Zr5Ti5Sn6 (space group Amm2) was studied in r2SCAN, where its average Bader charge of Zr equals 1.04 e, its average Bader charge of Ti equals 1.00 e and its average Bader charge of Sn equals -1.69 e.
Within r2SCAN+rVV10, P2Se3 (space group P21/c) is found to have an average Bader charge of P of 0.37 e and an average Bader charge of Se of -0.24 e.
Mn$_{23}$C$_6$ (space group Fm$\bar{3}$m) was studied in r2SCAN, where its average Bader charge of Mn equals 0.38 e and its average Bader charge of C equals -1.47 e.
Within r2SCAN, Li$_2$Cu$_2$ZrS$_4$ (space group C2/m) is found to have an average Bader charge of Li of 0.91 e, an average Bader charge of Cu of 0.46 e, an average Bader charge of Zr of 2.13 e and an average Bader charge of S of -1.21 e.
Within r2SCAN, FeCo$_7$ (space group Immm) is found to have an average Bader charge of Fe of 0.27 e and an average Bader charge of Co of -0.04 e.
Within r2SCAN+rVV10, Ba$_6$Pb$_2$NF (space group Fm$\bar{3}$m) is found to have an average Bader charge of Ba of 1.17 e, an average Bader charge of Pb of -2.12 e, an average Bader charge of N of -1.86 e and an average Bader charge of F of -0.90 e.
CaY$_2$AlN (space group P4/mmm) was studied in r2SCAN, where its average Bader charge of Ca equals 1.30 e, its average Bader charge of Y equals 1.56 e, its average Bader charge of Al equals -2.39 e and its average Bader charge of N equals -2.03 e.
Sc$_4$CoAu$_3$ (space group P4/mmm) was studied in r2SCAN, where its average Bader charge of Sc equals 1.60 e, its average Bader charge of Co equals -1.46 e and its average Bader charge of Au equals -1.65 e.
Within r2SCAN, AgAu$_2$In$_2$ (space group P4/mbm) is found to have an average Bader charge of Ag of 0.05 e, an average Bader charge of Au of -0.77 e and an average Bader charge of In of 0.75 e.
Within r2SCAN, HoRuGa$_3$ (space group Pm$\bar{3}$m) is found to have an average Bader charge of Ho of 1.50 e, an average Bader charge of Ru of -1.00 e and an average Bader charge of Ga of -0.17 e.
Nb$_2$RhAu$_2$ (space group Immm) was studied in r2SCAN, where its average Bader charge of Nb equals 1.09 e, its average Bader charge of Rh equals -0.92 e and its average Bader charge of Au equals -0.63 e.
Within r2SCAN, calcium sulfoaluminate (space group I$\bar{4}$) is found to have an average Bader charge of Ca of 1.65 e, an average Bader charge of Al of 2.57 e, an average Bader charge of S of 4.09 e and an average Bader charge of O of -1.63 e.